Simulation summary

Compound  Space group  Method  Result
SrCaW2O8  I-4m2  r2SCAN  unit cell volume 383.8 Å³; number of formula units Z 2
hexagonal Sc3In  P63/mmc  r2SCAN  unit cell volume 185.1 Å³; number of atoms in the cell 8
NaIn₂GaF₆  Fm3̄m  PET-MAD-S 1.6 (machine-learned potential)  unit cell volume 594.7 Å³; number of formula units Z 4
Sc2Bi2AsCl  P3m1  r²SCAN+D3(BJ)  unit cell volume 314.1 Å³; number of formula units Z 2; volume per atom 26.17 Å³